Simulation summary

Compound  Space group  measured  Theory  Remark  Result
Heusler Co2FeGe  -  -  r2SCAN  -  ρ_calc 8.82 g/cm³; energy above the convex hull of competing phases -23 meV atom⁻¹; atomization energy per atom 4.70 eV/atom; D(EF) 0.15 per eV per atom
CaAl2TaS6 (calcium aluminum tantalum sulfide)  P63/mcm, No. 193  -  r2SCAN  -  ρ_calc 3.59 g/cm³; energy above the convex hull of competing phases 135 meV atom⁻¹; atomization energy per atom 4.87 eV/atom; D(EF) 0.23 per eV per atom
Na10LiAl11O22  Cm  -  r2SCAN  -  ρ_calc 2.73 g/cm³; energy above the convex hull of competing phases 32 meV atom⁻¹; atomization energy per atom 5.39 eV/atom
a-Si0.92Y0.08O1.96  -  -  a learned potential  -  volumetric mass density 2.371 g/cm³; number density (ρN) 65.698 atoms/nm³; mean cation coordination number 4.139
L12 ZrAl3  Pm-3m, No. 221  ZrAl3 (tetragonal, I4/mmm): density = 4.1 g/cm³  r2SCAN  -  ρ_calc 4.20 g/cm³; energy above the convex hull of competing phases 24 meV atom⁻¹; atomization energy per atom 4.62 eV/atom; D(EF) 0.42 per eV per atom
Ba4Zn3Ge (barium zinc germanide)  Pmm2, No. 25  -  r2SCAN  -  ρ_calc 4.81 g/cm³
K8Pd6Se13  R-3m  -  r2SCAN  -  ρ_calc 4.41 g/cm³; energy above the convex hull of competing phases 62 meV atom⁻¹; atomization energy per atom 3.20 eV/atom
amorphous Ge29Si9Te47.7Se14.3  -  -  a learned potential  -  volumetric mass density 4.800 g/cm³; number density (ρN) 30.186 atoms/nm³; ⟨r⟩ 2.813
amorphous Ta2O5-doped HfO2 (17.6 mol% Ta2O5)  -  -  r2SCAN+rVV10  a learned potential made the glass  density d 8.83 g/cm³
Ba3Ru2O9 (barium ruthenium oxide)  R-3m, No. 166  -  r2SCAN+U  -  ρ_calc 6.53 g/cm³; energy above the convex hull of competing phases 28 meV atom⁻¹; D(EF) 0.39 per eV per atom
intermetallic Co19Ir5  P-3m1, No. 164  -  r2SCAN  -  ρ_calc 12.13 g/cm³; atomization energy per atom 5.21 eV/atom; D(EF) 0.74 per eV per atom
Al2BN3  R3m  -  r2SCAN  -  ρ_calc 3.29 g/cm³; energy above the convex hull of competing phases 327 meV atom⁻¹; atomization energy per atom 5.84 eV/atom